Simulation summary

crystal & symmetry & functional & result \\
\hline
LuSn$_{3}$ & Cmcm, orthorhombic & r²SCAN & conventional cell volume 411.8 Å³; number of formula units Z 4 \\
CsK$_{2}$Br$_{3}$ & Immm, orthorhombic & LAK & unit cell volume 478.0 Å³; number of formula units Z 2; volume per atom 39.83 Å³ \\